First-principles data

crystal	space group	functional	permittivity at 633 nm (ε1)	permittivity at 633 nm (ε2)
Pt9In2Ga	P4/mmm	r²SCAN	6.5	41
LaAu4Al8Ge	No. 139	r²SCAN	4.1	13
Pd7In5	No. 12	r²SCAN	-7.8	9.8
Mg2AgGa7	No. 115	r²SCAN	-11	38